r²SCAN predicts that Cd₂Pb₂ZnSe₅ (space group R3m) (on the lattice of Cd2Hg2ZnSe5) has a lowest optical-branch frequency at the BZ center (negative for an imaginary mode) of -41.56 1/cm. PET-OMAD-S (machine-learned potential) gives CuRh3 (space group I4/mmm) a lowest optical-branch frequency at the BZ center (negative for an imaginary mode) of 182.1 1/cm. HSE06 predicts that Cd₂Hg₂ZnS₅ (space group R3m) (-1.5% biaxial strain in the (0001) plane) has a lowest optical-branch frequency at the BZ center (negative for an imaginary mode) of 23.41 1/cm. MACE-MPA-0 (machine-learned potential) gives ZrCu2Ge2 (space group I4/mmm) a lowest optical-branch frequency at the BZ center (negative for an imaginary mode) of 68.51 1/cm. PBEsol predicts that Cu2HgSiS4 (space group Pc) has a lowest optical-branch frequency at the BZ center (negative for an imaginary mode) of 37.85 1/cm. PBEsol gives YbCo2 (space group Fd-3m) (+3% biaxial strain in the (001) plane) a lowest optical-branch frequency at the BZ center (negative for an imaginary mode) of 110.6 1/cm. r²SCAN predicts that Rb₄Li₂BiSb (space group Amm2) (+1.5% uniaxial strain along [001]) has a lowest optical-branch frequency at the BZ center (negative for an imaginary mode) of 42.81 1/cm. N12 predicts that CaTiIrIn (space group F-43m) has a lowest optical-branch frequency at the BZ center (negative for an imaginary mode) of 127.3 1/cm and a Δn (ne − no) of 0.000.